Calculated properties

We ran r²SCAN on Mg3Ir3Zn2B (magnesium iridium zinc boride) (P-62m) and found that its electronic density of states N(EF) with SO coupling is 0.18 per eV per atom and its spin-orbit-corrected cohesive energy E_coh is 4.15 eV/atom.
We ran r²SCAN on intermetallic Cu3Au3Ga2 (R32) and found that its electronic density of states N(EF) with SO coupling is 0.25 per eV per atom.
When intermetallic ZrPt9Ga2 (P4/mmm) is calculated with r²SCAN, the electronic density of states N(EF) with SO coupling is 0.53 per eV per atom.
When Zr2Ni9Sb (zirconium nickel antimonide) (P4/mmm) is calculated with r²SCAN, the electronic density of states N(EF) with SO coupling is 0.36 per eV per atom.
When TlRhUS3 (thallium rhodium uranium sulfide) (Cmcm) is calculated with r²SCAN, the electronic density of states N(EF) with SO coupling is 0.57 per eV per atom.
When Sc4NiRu2Sn (R-3m) is calculated with r²SCAN, the electronic density of states N(EF) with SO coupling is 0.40 per eV per atom.
When intermetallic Ba2PtGa3 (Fmmm) is calculated with r²SCAN, the electronic density of states N(EF) with SO coupling is 0.54 per eV per atom.
We ran r²SCAN on Pd9Cu2Te (palladium copper telluride) (P4/mmm) and found that its electronic density of states N(EF) with SO coupling is 1.02 per eV per atom.
When Ti2TeSe3 (C2/m) is calculated with r2SCAN+rVV10, the electronic density of states N(EF) with SO coupling is 0.28 per eV per atom.
We ran r²SCAN on Pd2Te (I4/mmm) and found that its electronic density of states N(EF) with SO coupling is 0.48 per eV per atom.
When intermetallic Sc3Ir2Zn (Cmmm) is calculated with r²SCAN, the electronic density of states N(EF) with SO coupling is 0.47 per eV per atom and the spin-orbit-corrected cohesive energy E_coh is 5.27 eV/atom.
We ran r²SCAN on intermetallic MgPd6Bi (P4/mmm) and found that its electronic density of states N(EF) with SO coupling is 0.59 per eV per atom.
When intermetallic Hf3Fe2In3 (P-62m) is calculated with r²SCAN, the electronic density of states N(EF) with SO coupling is 0.46 per eV per atom.
When intermetallic NiPdPtAu (P4mm) is calculated with r²SCAN, the electronic density of states N(EF) with SO coupling is 0.69 per eV per atom.
When Ti4TaGe3 (titanium tantalum germanide) (I4/mcm) is calculated with r²SCAN, the electronic density of states N(EF) with SO coupling is 0.68 per eV per atom.
When intermetallic TiMoIr6 (P4/mmm) is calculated with r²SCAN, the electronic density of states N(EF) with SO coupling is 0.34 per eV per atom.